1. InP, at 4 GPa: DFT (PBEsol) elastic tensor component C44 43.61 GPa, VRH Poisson's ratio 0.334, polycrystalline P-wave velocity 5.023 km/s, transverse sound velocity v_t of the polycrystalline aggregate 2.509 km/s, Debye characteristic temperature from elastic data 290.4 K [observed: InP (F-43m) at ambient pressure: longitudinal speed of sound = 5.13 km/s, Debye temperature = 321 K; InP (zinc blende, F-43m) at ambient pressure: C44 = 44.2 GPa (300 K); InP (zincblende, F-43m): Poisson's ratio = 0.37 (single crystal, 300 K, stress and strain within (111) plane, derived from measured elastic constants, ultrasound velocity); InP (zincblende, F-43m) at ambient pressure: transverse speed of sound = 3.103 km/s (300 K, one of two shear modes)]
2. AlB3N4 [P-4m2], -0.75% biaxial strain in the (100) plane: DFT (PBEsol) average volume per atom 6.8 Å³ per atom
3. Al2RuLi [Fm-3m]: r2SCAN, for the best-conducting or the mean polarisation lowest plasmon energy (best-conducting or mean polarization) 3.82 eV
4. Pd2CaSi2 [I4/mmm]: DFT (r2SCAN) density of states within about 0.2 eV of the Fermi energy 0.496 states/eV per atom, unscreened plasma energy averaged over polarisation directions 5.414 eV, in-plane Drude plasma frequency 5.320 eV, ħω_p,c 5.596 eV, direction-averaged ρλ 10.83 10⁻¹⁶ Ω m², basal-plane ρλ 10.52 10⁻¹⁶ Ω m²
5. MoTaZrSi6 [P2]: r2SCAN+rVV10 density of states within about 0.2 eV of the Fermi energy 0.285 states/eV per atom
6. scheelite-type W2BiNaO8 [I-4]: r2SCAN+rVV10 ΔH_f -2.20 eV per atom
7. VScCl4 [P2/c]: r2SCAN+U+rVV10 crystallographic density D_x 2.93 g/cm^3, signed distance to the hull of all other phases (positive above) 265 meV atom⁻¹, N(E_F) 0.06 per eV per atom
8. MoH2 [Fm-3m]: DFT (r2SCAN) average volume per atom 7.1 Å³ per atom
9. Rb2(IO3)(NO3) [Cm]: r2SCAN+rVV10 crystallographic density D_x 3.98 g/cm^3, signed distance to the hull of all other phases (positive above) 27 meV atom⁻¹, atomization energy per atom 3.57 eV per atom
10. TaHfH4 [I41/amd]: DFT (r2SCAN) highest zone-centre vibrational wavenumber excluding the longitudinal-optical (LO) shift 1425 1/cm, frequency of the lowest-lying optical mode 110 1/cm, frequency of H vibrating in phase with its periodic images 1241 1/cm
11. PaPb2O4Cl [P4/mmm]: DFT (PBE) magnetic moment 0.00 μB per atom
12. NbS2ICl [P-1]: r2SCAN+rVV10 min. optical phonon freq. (Γ point) 61 1/cm, highest zone-centre vibrational frequency including the LO shift 588 1/cm